Calculated properties

Formula, Symmetry, Theory, Result
monoclinic MgW2O6, C2/m, r²SCAN+U, unit cell volume 220.5 Å³; number of formula units Z 2
tetragonal Li2MnF6 (lithium hexafluoromanganate(IV)), P42/mnm, PET-OMat-S (machine-learned potential), unit cell volume 193.0 Å³; number of atoms in the cell 18
tetragonal Ca2SnGeO6, I4/m, MACE-MPA-0 (machine-learned potential), unit cell volume 237.2 Å³; number of formula units Z 2
tetragonal CaHfV2O8, I-4m2, HSE06, unit cell volume 297.4 Å³; number of atoms in the cell 24; volume per atom 12.39 Å³
tetragonal CsCuC2, P4/mmm, HSE06, cell volume (4 atoms) 116.6 Å³
hexagonal HfTiSbP, P63mc, r²SCAN, conventional cell volume 154.2 Å³; number of atoms in the cell 8
RbBrF6, R-3m, HSE06, cell volume V (hexagonal axes) 421.7 Å³; number of formula units Z 3
Ba2Sb2Se5, P-3m1, r²SCAN+rVV10, cell volume 277.1 Å³; number of atoms in the cell 9
orthorhombic NbCr2InB4, Pmmm, PBEsol, conventional cell volume 80.67 Å³; number of atoms in the cell 8
TeO2, Ima2, r²SCAN, unit cell volume 402.1 Å³; number of atoms in the cell 24
hexagonal SmAgPb, P63mc, PBEsol, cell volume 152.8 Å³; number of formula units Z 2
orthorhombic Li2PdPtH2, Cmmm, r²SCAN, volume of the conventional unit cell 118.2 Å³; number of atoms in the cell 12; volume per atom 9.850 Å³
monoclinic Pb2HfGeN4, Cm, MACE-MPA-0 (machine-learned potential), cell volume 270.7 Å³; number of formula units Z 2
hexagonal ScTe (scandium monotelluride), P-6m2, HSE12+SOC, volume of the unit cell (Z = 1) 50.10 Å³; volume per atom 25.05 Å³
tetragonal CaCd4O5, I4/m, r²SCAN, volume of the conventional unit cell 263.0 Å³; number of atoms in the cell 20
triclinic KHSeO3 (potassium hydrogen selenite), P-1, PBEsol, unit cell volume 168.6 Å³; number of atoms in the cell 12
monoclinic Sb2S3 (antimony trisulfide), P21/m, rev-vdW-DF2, volume of the unit cell (10 atoms) 249.1 Å³
rhombohedral NbRu3, R-3m, r²SCAN+rVV10, "unit cell volume (hexagonal axes, 12 atoms) 172.7 Å³; volume per atom 14.39 Å³"
orthorhombic NiPd2, Immm, r²SCAN, volume of the conventional unit cell 82.68 Å³; number of atoms in the cell 6
tetragonal TlAlS2, I-4m2, MACE-MPA-0 (machine-learned potential), unit cell volume 186.0 Å³; number of formula units Z 2; volume per atom 23.25 Å³
BaBeSi2O6, P1, r²SCAN, volume of the unit cell 240.6 Å³; number of atoms in the cell 20
tetragonal ZrTi2C3, I4/mmm, PET-MAD-S 1.6 (machine-learned potential), unit cell volume (Z = 2) 135.6 Å³
pyrochlore Bi2Rh2O7, -, r²SCAN, cell volume 1086 Å³; number of formula units Z 8; volume per atom 12.34 Å³
triclinic Ag8Pd(BC4N4)7(CN)4, P1, r²SCAN, volume of the unit cell (80 atoms) 1424 Å³
K3V4F13, I4/mmm, r²SCAN+U, conventional cell volume 524.0 Å³; number of atoms in the cell 40; volume per atom 13.10 Å³
triclinic C16H13NO3S, P-1, r²SCAN+rVV10, cell volume V 656.2 Å³; number of formula units Z 2; volume per atom 9.650 Å³
W2MoO7, P-1, r²SCAN+U+rVV10, unit cell volume 468.8 Å³; number of atoms in the cell 40
tetragonal Ti5Ta4Cu, P4/mmm, PBEsol, unit cell volume (Z = 1) 163.2 Å³
ScInSi2, P-3m1, r²SCAN+SOC, unit cell volume (Z = 2) 159.0 Å³
RbKH2Br4, I422, r²SCAN+rVV10, conventional cell volume 448.6 Å³; number of formula units Z 2
orthorhombic HfZrTi2O8, C222, PBEsol, cell volume 304.3 Å³; number of atoms in the cell 24
InSiS3, P-31m, r²SCAN+D3(BJ), volume of the unit cell 217.2 Å³; number of atoms in the cell 10; volume per atom 21.72 Å³